DFT results

Cu1 F6 H1 Rb1 (space group P1) | r2SCAN | splitting between the top valence band and the next same-spin band: 0.07 eV
Co1 H6 K2 O6 (space group R-3) | r²SCAN+U | splitting between the top valence band and the next same-spin band: 0.00 eV
C₆H₁₂Br₂N₄NiO₂ (space group P2₁/c) | r²SCAN+rVV10 | splitting between the top valence band and the next same-spin band: 0.27 eV
Mn1 O7 P2 Rb1 (space group P2₁/c) | r²SCAN+U | splitting between the top valence band and the next same-spin band: 0.00 eV
B2 Mn1 O6 Sr2 (space group R-3m) | r²SCAN+U | splitting between the top valence band and the next same-spin band: 0.39 eV
F6 In1 Mn1 Na1 (space group P4₂nm) | r²SCAN+U | splitting between the top valence band and the next same-spin band: 0.00 eV
Br4 Cl2 Pa1 Tl2 (space group C2/m) | r²SCAN+rVV10 | splitting between the top valence band and the next same-spin band: 2.43 eV | energy separation between the spin-up and spin-down valence-band maxima: 2.48 eV
Cl6 Li1 Tl2 V1 (space group C2/m) | r²SCAN+U+rVV10 | splitting between the top valence band and the next same-spin band: 0.05 eV
Sr2Ag2USe5 (space group C2/m) | r²SCAN+rVV10 | splitting between the top valence band and the next same-spin band: 0.28 eV
C16H22N4NiO10S2 (space group P-1) | r²SCAN+rVV10 | splitting between the top valence band and the next same-spin band: 0.25 eV | energy separation between the spin-up and spin-down valence-band maxima: 0.11 eV